Ba2AgO2F2 in No. 139 by r2SCAN → volume-normalized absorption cross section of a small nanosphere in water (400–700 nm) 6.6 μm²/μm³, volume-normalized absorption cross section of a small nanosphere in water (700–1350 nm) 30 μm²/μm³
a-SiYOxNy (Si:Y = 72:28, O:N = 48:52) by r²SCAN+rVV10 (remark: a learned potential made the glass) → minimum thermal conductivity κ_min at 300 K from the Cahill model 1.2 W m⁻¹ K⁻¹, glass-limit thermal conductivity from Cahill's formula for T ≫ Θ_D 1.5 W m⁻¹ K⁻¹, speed of sound (longitudinal) 7.11 km s⁻¹, shear wave speed 3.89 km s⁻¹
La3RhPd in No. 2 by r2SCAN → average atomic basin volume of lanthanum from Bader analysis 28.4 Å3, average atomic basin volume of rhodium from Bader analysis 29.3 Å3, average atomic basin volume of palladium from Bader analysis 30.4 Å3
amorphous Si90Y10 oxynitride with 63% N by r²SCAN with HSE06's shift (remark: a learned potential made the glass) → computed optical band gap E_g from the Tauc plot 4.537 eV, index of refraction at 633 nm 1.872